First-principles data

* ZrPdCuIn (P42/mmc): r2SCAN meta-GGA mean density of states in a window of roughly ±0.4 eV centred on EF 0.413 states/eV per atom
* 1T-titanium ditelluride (P-3m1), zirconium-for-titanium substitution, 1 in 9: HSEsol mean density of states in a window of roughly ±0.4 eV centred on EF 0.298 states/eV per atom
* Zr2MnIr2CuAl2 (Fmm2), +2.25% biaxial strain in the (100) plane: MS-PBEl mean density of states in a window of roughly ±0.4 eV centred on EF 0.359 states/eV per atom
* TaV2C3 (P-6m2): DFT (PBEsol) mean density of states in a window of roughly ±0.4 eV centred on EF 0.775 states/eV per atom, spin polarization around the Fermi energy 2.91 %, shear modulus (VRH average) 134.3 GPa, Hill-averaged Young's modulus 350.0 GPa, elastic stiffness constant C11 495.1 GPa, elastic stiffness constant C12 172.6 GPa
* Ba3SrPd2Ag6Ga8 (Fmm2): r2SCAN meta-GGA mean density of states in a window of roughly ±0.4 eV centred on EF 0.518 states/eV per atom
* CoCuAl4 (P3m1), gallium-for-aluminum substitution (next to 9 Al and 3 Cu), 1 in 16: DFT (PBEsol) mean density of states in a window of roughly ±0.4 eV centred on EF 0.479 states/eV per atom, spin polarization around the Fermi energy -15.29 %, total magnetization of the cell 2.261 Bohr magnetons, largest local magnetic moment (spin contribution) 0.618 Bohr magnetons
* MgZnLa2In2 (C2/m): SCAN+rVV10 mean density of states in a window of roughly ±0.4 eV centred on EF 0.841 states/eV per atom
* Sc3RuGa3Ge2 (P31m), tungsten-for-scandium substitution, 1 in 9: HSEsol mean density of states in a window of roughly ±0.4 eV centred on EF 0.203 states/eV per atom
* Ge4SiC (I-4m2): r²SCAN+D3(BJ) mean density of states in a window of roughly ±0.4 eV centred on EF 0.063 states/eV per atom
* ScZrGe2As2 (P4mm): DFT-LDA mean density of states in a window of roughly ±0.4 eV centred on EF 0.527 states/eV per atom
* WTaC2 (P-3m1): DFT (PBEsol) mean density of states in a window of roughly ±0.4 eV centred on EF 0.396 states/eV per atom
* Au2InSn3 (P-6m2): DFT (PBEsol) mean density of states in a window of roughly ±0.4 eV centred on EF 0.449 states/eV per atom
* Sc3FeIn3Ge2 (P31m), neutral antisite scandium on the germanium sublattice, 27-atom cell: vdW-DF2 mean density of states in a window of roughly ±0.4 eV centred on EF 0.732 states/eV per atom
* Hf2Zr2RuRh3 (P1): vdW-DF3-opt2 mean density of states in a window of roughly ±0.4 eV centred on EF 0.505 states/eV per atom
* Sc3TiN4 (Cmmm), neutral missing scandium atom (site 2 of 2), 32-atom cell: r²SCAN+D3(BJ)-ATM mean density of states in a window of roughly ±0.4 eV centred on EF 0.094 states/eV per atom
* YRhPt2 (P4/mmm), neutral antisite platinum on the yttrium sublattice, 32-atom cell: r²SCAN+SOC mean density of states in a window of roughly ±0.4 eV centred on EF 0.846 states/eV per atom